Calculated properties

formula; symmetry; system; theory; result
CsTlGeCl5Br; Imm2; -; DD-RSH-CAM; calculated band gap 4.33 eV
cubic Cr2Ga3O12Y3; Ia-3d; -; r2SCAN+U; net moment 0.00 μB per atom
hexagonal Ba2CuZn; P6_3/mmc; -; r2SCAN+rVV10; calculated band gap 0.00 eV
rock-salt CTi; Fm-3m; XPS Ti 2p signal, reference: titanium, in space group 194; r²SCAN; "binding energy from the Fermi level 454.22 eV; binding energy shift 0.42 eV; initial state part of the shift -0.22 eV; screening part of the shift 0.64 eV"